## breathing pyrochlore Cr4CuInS8(110) surface, S-terminated, with CrS and CuInCr2S4 beneath, from the bulk band edges
HSE06 results
valence band maximum below the vacuum level: 6.3 eV

## CdIn4P4Se [R3m, No. 160]
GW (G0W0 from r2SCAN) results
theoretical band gap: 1.3 eV